Calculated properties

Zr<sub>3</sub>Ru<sub>3</sub>Ir<sub>3</sub>Al<sub>2</sub>In (space group Imm2, no. 44)
functional: hybrid DFT (HSE06)
cell volume: 378.8 Å³
number of formula units Z: 2

Lu<sub>5</sub>Ge<sub>3</sub>C (space group P6<sub>3</sub>/mcm, no. 193)
functional: DFT (r2SCAN)
cell volume (18 atoms): 368.8 Å³
volume per atom: 20.49 Å³

Y<sub>4</sub>UIr (space group P4/mcc, no. 124)
functional: DFT-PBE
cell volume (Z = 2): 331.9 Å³

Na3TaBr2F6 (space group P-1)
functional: r2SCAN+rVV10
cell volume (24 atoms): 446.2 Å³

orthorhombic FeS<sub>2</sub>
functional: DFT (r2SCAN)
cell volume: 80.88 Å³
number of formula units Z: 2

Ta<sub>2</sub>ReB<sub>2</sub> (space group P4/mbm, no. 127)
functional: DFT (r2SCAN)
cell volume: 119.0 Å³
number of formula units Z: 2

La<sub>2</sub>Ag<sub>3</sub>AuSi<sub>4</sub> (space group C222, no. 21)
functional: DFT-PBEsol
cell volume (Z = 2): 381.1 Å³
volume per atom: 19.05 Å³

Ba2Zr2Se3Te3 (space group P-6m2)
functional: BLYP
cell volume (10 atoms): 353.7 Å³

Ni<sub>2</sub>BiSbAs<sub>2</sub> (space group P2<sub>1</sub>, no. 4)
functional: DFT (r2SCAN)
cell volume (Z = 2): 224.5 Å³
volume per atom: 18.71 Å³

V<sub>3</sub>GaB<sub>5</sub> (space group P-6m2, no. 187)
functional: DFT-PBE
cell volume: 167.6 Å³
number of atoms in the cell: 18

Ba<sub>2</sub>SnPbO<sub>6</sub> (space group C2/m, no. 12)
functional: hybrid DFT (HSE06)
cell volume (Z = 2): 294.9 Å³

LaYAl<sub>2</sub>O<sub>6</sub> (space group I-42m, no. 121)
functional: DFT-PBE
cell volume (Z = 2): 216.4 Å³

Sc<sub>2</sub>Ni<sub>2</sub>Zn (space group Immm, no. 71)
functional: r2SCAN+rVV10
cell volume: 154.9 Å³
number of atoms in the cell: 10

MgCu<sub>2</sub>SnSe<sub>3</sub>Te (space group Cm, no. 8)
functional: hybrid DFT (HSE06)
cell volume (16 atoms): 411.2 Å³

TiNbMoZn (space group P4mm, no. 99)
functional: r2SCAN+rVV10
cell volume (4 atoms): 63.43 Å³

ZnPt(CN)<sub>6</sub> (space group Fm-3m, no. 225)
functional: r2SCAN+rVV10
cell volume: 1174 Å³
number of atoms in the cell: 56
volume per atom: 20.96 Å³